Calculations on Ti2In2P (space group R-3m) with r2SCAN yield a conventional cell volume (hexagonal axes, Z = 3) of 301.2 Å³.
With HSE06, we obtain for orthorhombic MgZnSnIrSbO$_8$ (space group No. 19) a volume of the conventional unit cell (Z = 4) of 638.6 Å³ and a volume per atom of 12.28 Å³.
Calculations on antiperovskite La$_3$AlC with PBEsol yield a cell volume V (Z = 1) of 135.1 Å³.
With rVV10, we obtain for triclinic C$_{12}$H$_{24}$N$_2$Te$_2$ (space group No. 2) a cell volume of 393.4 Å³ and a number of formula units Z of 1.
With r²SCAN+rVV10, we obtain for monoclinic Cs$_3$BiO (space group No. 8) a unit cell volume of 1193 Å³ and a number of atoms in the cell of 30.
With HSE06, we obtain for tetragonal lithium aluminum diselenide (space group No. 122) a cell volume of 373.1 Å³ and a number of formula units Z of 4.
With MS2, we obtain for simple cubic elemental antimony a volume of the conventional unit cell (1 atom) of 28.38 Å³.
With r2SCAN, we obtain for hexagonal Hf$_2$InN (space group No. 194) a unit-cell volume (8 atoms) of 133.2 Å³.
Calculations on tetragonal ZrHfO$_4$ (space group No. 119) with MACE-MPA-0+D3(BJ) (machine-learned potential) yield a volume of the conventional unit cell of 173.1 Å³ and a number of formula units Z of 2.
Calculations on monoclinic PdIn$_2$GeTe$_5$ (space group No. 4) with r²SCAN+rVV10 yield a volume of the conventional unit cell of 2226 Å³ and a number of atoms in the cell of 72.
With PBE, we obtain for cubic MgLa$_4$Co (space group No. 216) a volume of the unit cell (Z = 16) of 2870 Å³ and a volume per atom of 29.90 Å³.
Calculations on Zn3Al2O6 (space group R3m) with SevenNet-l3i5 (machine-learned potential) yield a volume of the conventional unit cell (hexagonal axes) of 359.5 Å³ and a number of formula units Z of 3.